First-principles data

| compound | symmetry | case | theory | remark | surface energy [J/m2] |
|---|---|---|---|---|---|
| ScNiGe (010) | #62 | film 4.0 angstroms in thickness | DFT (LDA) | doubtful: it includes the strain energy of another functional's geometry | 2.1 |